Simulation summary

compound	space group	theory	heat of formation [eV/atom]
Li2Cs2GeCl6	C2/m	r²SCAN+rVV10	-1.84